orthorhombic strontium titanium oxide [Amm2] | SCAN | unit cell volume (Z = 2) 119.5 Å³ | volume per atom 11.95 Å³
trigonal Sc$_{2}$InAl$_{3}$N$_{6}$ [P3m1] | N12 | unit cell volume 117.2 Å³ | number of formula units Z 1
trigonal GaAl$_{5}$N$_{4}$As$_{2}$ [P3m1] | PET-OMAD-S (machine-learned potential) | cell volume V 167.5 Å³ | number of formula units Z 1 | volume per atom 13.96 Å³
Mn2FeGa3 [P4/mmm] | PET-OMat-S (machine-learned potential) | cell volume V (12 atoms) 158.7 Å³
orthorhombic Ca$_{2}$TiPbO$_{6}$ [Amm2] | DFT (r2SCAN) | unit cell volume (Z = 2) 274.9 Å³
In4Ga2P3As3 [P-4m2] | SG4 | unit cell volume 296.8 Å³ | number of atoms in the cell 12
monoclinic Ca$_{5}$As$_{8}$ [C2/m] | r2SCAN+rVV10 | unit cell volume 652.6 Å³ | number of atoms in the cell 26
BiIn2Te3 [Immm] | r2SCAN+rVV10 | conventional cell volume (Z = 2) 377.3 Å³ | volume per atom 31.44 Å³
tetragonal Ti$_{3}$RhMn$_{2}$ [P4/mmm] | DFT (PBEsol) | unit cell volume (6 atoms) 79.28 Å³
Hf3Si3N8 [C2] | DFT (r2SCAN) | volume of the unit cell (Z = 2) 324.7 Å³
trigonal V$_{3}$MoAl$_{2}$N$_{2}$ [P3m1] | MACE-MPA-0 (machine-learned potential) | volume of the conventional unit cell (8 atoms) 94.86 Å³
monoclinic KH$_{2}$PO$_{3}$S [Cm] | hybrid DFT (HSE06) | unit cell volume 236.4 Å³ | number of formula units Z 2 | volume per atom 14.78 Å³